- CaZn7Co15GaS32 (R3m): DFT (r2SCAN) volume of the unit cell (hexagonal axes, 168 atoms) 2712 Å³